We ran r²SCAN on KTeOF3 [P21] and found that its switching barrier upper bound is 96.3 meV/atom, its polar well depth upper bound is 76.4 meV/atom, its ideal switching field upper bound is 58.0 MV/cm and its non-polar reference's energy above the crystal is 96.3 meV/atom.

We ran r²SCAN on SnB4S7 [Pmn21] and found that its switching barrier upper bound is 168 meV/atom, its polar well depth upper bound is 78.4 meV/atom and its non-polar reference's energy above the crystal is 78.4 meV/atom.